First-principles data

| crystal | space group | theory | result |
|---|---|---|---|
| La$_{2}$Au$_{3}$Al | Fmmm, no. 69 | r2SCAN | La 5d projected DOS at the Fermi level (states/eV per La atom) 1.07; La 4f projected DOS at the Fermi level (states/eV per La atom) 0.15; Au 5d projected DOS at the Fermi level (states/eV per Au atom) 0.082; Al 3p projected DOS at the Fermi level (states/eV per Al atom) 1.04 |
| Y$_{4}$Pt$_{2}$O | P2$_{1}$/m, no. 11 | r2SCAN | Y 4d projected DOS at the Fermi level (states/eV per Y atom) 0.89; Pt 5d projected DOS at the Fermi level (states/eV per Pt atom) 0.12; O 2p projected DOS at the Fermi level (states/eV per O atom) 0.040 |
| ScTi$_{2}$Cu$_{6}$ | R$\bar{3}$m, no. 166 | r2SCAN | Sc 3d projected DOS at the Fermi level (states/eV per Sc atom) 1.26; Ti 3d projected DOS at the Fermi level (states/eV per Ti atom) 1.10; Cu 3d projected DOS at the Fermi level (states/eV per Cu atom) 0.11 |
| Ca$_{2}$AgGe | P4/mmm, no. 123 | r2SCAN | Ca 3d projected DOS at the Fermi level (states/eV per Ca atom) 0.28; Ag 4d projected DOS at the Fermi level (states/eV per Ag atom) 0.018; Ge 4s projected DOS at the Fermi level (states/eV per Ge atom) 0.031; Ge 4p projected DOS at the Fermi level (states/eV per Ge atom) 0.39 |
| Ir$_{2}$TiAl | I4/mmm, no. 139 | r2SCAN | Ir 5d projected DOS at the Fermi level (states/eV per Ir atom) 0.19; Ti 3d projected DOS at the Fermi level (states/eV per Ti atom) 0.30; Al 3p projected DOS at the Fermi level (states/eV per Al atom) 0.11 |
| HgIn | R$\bar{3}$m, no. 166 | r2SCAN | Hg 5d projected DOS at the Fermi level (states/eV per Hg atom) 0.021; In 5s projected DOS at the Fermi level (states/eV per In atom) 0.10; In 5p projected DOS at the Fermi level (states/eV per In atom) 0.57 |
| La$_{5}$In$_{3}$O | I4/mcm, no. 140 | r2SCAN | La 5d projected DOS at the Fermi level (states/eV per La atom) 0.60; La 4f projected DOS at the Fermi level (states/eV per La atom) 0.056; In 5s projected DOS at the Fermi level (states/eV per In atom) 0.013; In 5p projected DOS at the Fermi level (states/eV per In atom) 0.33; O 2p projected DOS at the Fermi level (states/eV per O atom) 0.021 |
| Sc$_{3}$ZrAs$_{4}$ | Cmmm, no. 65 | r2SCAN | Sc 3d projected DOS at the Fermi level (states/eV per Sc atom) 0.29; Zr 4d projected DOS at the Fermi level (states/eV per Zr atom) 0.58; As 4s projected DOS at the Fermi level (states/eV per As atom) 0.003; As 4p projected DOS at the Fermi level (states/eV per As atom) 0.078 |
| V$_{5}$Cr$_{4}$ | I4/mmm, no. 139 | r2SCAN | V 3d projected DOS at the Fermi level (states/eV per V atom) 0.89; Cr 3d projected DOS at the Fermi level (states/eV per Cr atom) 0.59 |
| Bi$_{2}$MnPd$_{3}$O$_{8}$ | P$\bar{1}$, no. 2 | r2SCAN+U | Bi 6s projected DOS at the Fermi level (states/eV per Bi atom) 0.019; Bi 6p projected DOS at the Fermi level (states/eV per Bi atom) 0.033; Mn 3d projected DOS at the Fermi level (states/eV per Mn atom) 0.88; Pd 4d projected DOS at the Fermi level (states/eV per Pd atom) 0.35; O 2p projected DOS at the Fermi level (states/eV per O atom) 0.17 |
| Y$_{3}$Rh | Cmcm, no. 63 | r2SCAN | Y 4d projected DOS at the Fermi level (states/eV per Y atom) 1.02; Rh 4d projected DOS at the Fermi level (states/eV per Rh atom) 0.26 |
| Zr$_{2}$MoGe$_{6}$ | C222, no. 21 | r2SCAN | Zr 4d projected DOS at the Fermi level (states/eV per Zr atom) 0.40; Mo 4d projected DOS at the Fermi level (states/eV per Mo atom) 0.63; Ge 4s projected DOS at the Fermi level (states/eV per Ge atom) 0.016; Ge 4p projected DOS at the Fermi level (states/eV per Ge atom) 0.095 |
| Hf$_{2}$Zr$_{3}$Sb$_{3}$ | P6$_{3}$/mcm, no. 193 | r2SCAN | Hf 5d projected DOS at the Fermi level (states/eV per Hf atom) 0.69; Zr 4d projected DOS at the Fermi level (states/eV per Zr atom) 1.11; Sb 5s projected DOS at the Fermi level (states/eV per Sb atom) 0.010; Sb 5p projected DOS at the Fermi level (states/eV per Sb atom) 0.091 |
| CsTl$_{5}$Bi$_{2}$ | Immm, no. 71 | r2SCAN+rVV10 | Tl 6s projected DOS at the Fermi level (states/eV per Tl atom) 0.081; Tl 6p projected DOS at the Fermi level (states/eV per Tl atom) 0.29; Bi 6s projected DOS at the Fermi level (states/eV per Bi atom) 0.029; Bi 6p projected DOS at the Fermi level (states/eV per Bi atom) 0.59 |
| BaLaPt$_{4}$Ge$_{4}$ | Pm, no. 6 | r2SCAN | Ba 5d projected DOS at the Fermi level (states/eV per Ba atom) 0.51; La 5d projected DOS at the Fermi level (states/eV per La atom) 0.61; La 4f projected DOS at the Fermi level (states/eV per La atom) 0.078; Pt 5d projected DOS at the Fermi level (states/eV per Pt atom) 0.32; Ge 4s projected DOS at the Fermi level (states/eV per Ge atom) 0.050; Ge 4p projected DOS at the Fermi level (states/eV per Ge atom) 0.45 |
| Sc2CoP | P21/m | r2SCAN | Sc 3d projected DOS at the Fermi level (states/eV per Sc atom) 0.27; Co 3d projected DOS at the Fermi level (states/eV per Co atom) 0.43; P 3p projected DOS at the Fermi level (states/eV per P atom) 0.19 |